At the rev-vdW-DF2 level, In5GaSe4S2 (Cm) shows a conventional cell volume of 671.6 Å³ and a number of formula units Z of 2.

At the r²SCAN level, Ca14YRuO4(O2)14 (I-4m2) shows a unit cell volume of 1181 Å³, a number of atoms in the cell of 96 and a volume per atom of 12.30 Å³.

At the PBEsol level, rock-salt BaS (Fm-3m) shows a unit cell volume of 257.5 Å³ and a number of atoms in the cell of 8.

According to r²SCAN, marcasite-type RuSb2 (Pnnm) has a unit-cell volume of 129.0 Å³, a number of atoms in the cell of 6 and a volume per atom of 21.50 Å³.

At the AM05 level, CsCl-type CoAl shows a unit cell volume of 22.38 Å³ and a number of formula units Z of 1.

At the r²SCAN level, Pt2Cu3Zn (P21/m) shows a unit cell volume of 157.4 Å³ and a number of atoms in the cell of 12.

At the r²SCAN level, CoPtPAs (Pmm2) shows a cell volume (8 atoms) of 117.6 Å³ and a volume per atom of 14.70 Å³.

According to PET-MAD-S 1.6 (machine-learned potential), β-Ag2Te (P21/c) has a unit-cell volume of 277.4 Å³ and a number of atoms in the cell of 12.